Within r2SCAN+rVV10, Ga<sub>3</sub>S<sub>3</sub>Si<sub>4</sub> (0001) [P-3m1] is found to have a specific surface energy of 0.13 J/m².